Simulation summary

formula & symmetry & system & method & remark & result \\
\hline
BaNiO2 & Cmcm & - & r²SCAN+rVV10 & without LO-TO splitting & highest Γ-point phonon frequency 609 cm-1 \\
GdHO & F-43m & - & DFT-r2SCAN & - & ρ$_{calc}$ 7.49 g cm⁻³; energy relative to competing phases -42 meV atom⁻¹; atomization energy per atom 5.47 eV per atom \\
KNaSi8 & P2/m & - & r²SCAN+rVV10 & - & energy relative to competing phases 80 meV atom⁻¹ \\
GdRu$_{4}$Sn$_{4}$Sb$_{2}$ & I$\bar{4}$2m & - & DFT-r2SCAN & - & ρ$_{calc}$ 9.19 g cm⁻³; energy relative to competing phases -4 meV atom⁻¹; atomization energy per atom 4.68 eV per atom; density of states at the Fermi energy 0.31 per eV per atom \\
LiLuS$_{2}$ & R$\bar{3}$m & - & DFT-HSE06 & - & formation energy per atom -2.02 eV per atom \\
NaGeIrO$_{5}$ & C2/c & - & r²SCAN+rVV10 & - & highest magnetic moment on any atom 0.51 Bohr magnetons; magnetisation μ$_{0M}$ 0.16 T; magnitude of the spin polarisation of the Fermi-level density of states 69 %; energetic preference for ferromagnetism over the lowest-lying alternative ordering 16.6 meV per magnetic atom \\
GeAsP & Cmc2$_{1}$ & - & r²SCAN+rVV10 & - & magnetic moment 0.00 μB/atom \\
WMoS4 & Pmmn & sheet, 1 layer & rev-vdW-DF2 & - & energy of cleavage 0.37 J m⁻² \\
TlInPb$_{2}$ & P4/mmm & - & anisotropic Eliashberg theory in PBEsol & - & critical temperature within the anisotropic Migdal–Eliashberg formalism 3.8 K \\
Tb$_{6}$MgO$_{6}$Cl$_{8}$ & P$\bar{4}$m2 & - & r²SCAN+rVV10 & 4f moments left out & magnetic moment 0.00 μB/atom \\
BaYAgTe$_{3}$ & Cmcm & - & HSEsol & - & computed minimum direct energy gap 1.57 eV; ρ$_{calc}$ 6.34 g cm⁻³; energy relative to competing phases -35 meV atom⁻¹ \\
Hf$_{2}$TiCN$_{2}$ & P$\bar{3}$m1 & - & DFT-r2SCAN & - & lowest ω$_{opt}$(Γ) (< 0 if imaginary) 116.3 cm-1 \\
BaBeAlI$_{7}$ & P1 & - & r²SCAN+rVV10 & - & ρ$_{calc}$ 4.23 g cm⁻³; atomization energy per atom 3.09 eV per atom \\
AlBN$_{2}$ & P$\bar{4}$m2 & (110) in-plane biaxial strain of +2% & DFT-PBEsol & - & direction-averaged hole mass m$_{h}$ (harmonic mean) 0.675 m_e; modulus of rigidity (Hill average) 172.5 GPa; VRH-averaged elastic modulus E 419.4 GPa; energy relative to the unstrained structure 8.690 meV atom⁻¹; mean in-plane stress σ$_{∥}$ (positive = tensile) 8.492 GPa \\
RbLaS2 & R-3m & - & DFT (LDA) & - & computed direct gap E$_{g}$,dir 2.553 eV \\
D022 TaNi$_{3}$ & - & - & r²SCAN+rVV10 & - & ρ$_{calc}$ 12.46 g cm⁻³; energy relative to competing phases -74 meV atom⁻¹; atomization energy per atom 6.11 eV per atom; density of states at the Fermi energy 0.36 per eV per atom \\